* CrFe2Rh5 in Pbam: DFT (r2SCAN) unit cell volume (16 atoms) 215.0 Å³, volume per atom 13.44 Å³
* Zr15TiO32 in No. 1: r²SCAN0 unit cell volume 527.5 Å³, number of formula units Z 1, volume per atom 10.99 Å³
* Hf2ZrSe6 in P-3m1: SevenNet-0+D3(BJ) (machine-learned potential) unit cell volume (9 atoms) 217.4 Å³
* Cu2HgSiTe4 in No. 25: r²SCAN+rVV10 unit cell volume (Z = 1) 221.9 Å³, volume per atom 27.74 Å³
* manganese monotelluride (MnTe) in No. 119: DFT (LDA) unit cell volume 109.0 Å³, number of atoms in the cell 4, volume per atom 27.24 Å³
* AlIn2GaAs4 in No. 111: DFT (r2SCAN) unit cell volume 204.0 Å³, number of formula units Z 1, volume per atom 25.50 Å³
* spinel zinc gallium oxide in No. 227: GFN1-xTB (tight binding) unit cell volume 654.3 Å³, number of formula units Z 8
* GdInAl2 in No. 123: hybrid DFT (HSE06) unit cell volume 85.06 Å³, number of formula units Z 1
* Ta2In in No. 139: DFT-PBEsol unit cell volume 112.5 Å³, number of formula units Z 2
* palladium monosilicide (PdSi) in No. 12: DFT-PBEsol unit cell volume (Z = 8) 239.2 Å³
* tetragonal pentamolybdenum trisilicide in No. 140: r²SCAN-L unit cell volume (32 atoms) 457.9 Å³, volume per atom 14.31 Å³
* BaHOBr in No. 186: DFT (r2SCAN) unit cell volume (Z = 2) 190.4 Å³, volume per atom 23.80 Å³
* PbSn2S3 in P-3m1: DFT (LDA) unit cell volume (Z = 1) 142.2 Å³, volume per atom 23.69 Å³
* lanthanum scandium oxide (LaScO3) in No. 194: PET-MAD-S 1.6 (machine-learned potential) unit cell volume 149.8 Å³, number of formula units Z 2
* TaNbPd in No. 129: r²SCAN+SOC unit cell volume (Z = 2) 101.4 Å³
* LuCoH3 in No. 63: r²SCAN+rVV10 unit cell volume 167.1 Å³, number of formula units Z 4